Calculated properties

Calculations on TiMoCo6 intermetallic (P-6m2) with GGA-PBEsol yield a unit cell volume of 87.82 Å³, a number of formula units Z of 1 and a volume per atom of 10.98 Å³. Calculations on ordered Mg0.5Zn0.5S0.5Se0.5 (P3m1) with DFT-LDA yield a volume of the unit cell (4 atoms) of 86.49 Å³. With r²SCAN, we obtain for zirconium technetium silicide (ZrTcSi) (P-62m) a conventional cell volume (9 atoms) of 144.0 Å³. With AM05, we obtain for AuGeAs2 (C2/m) a conventional cell volume (Z = 2) of 156.3 Å³.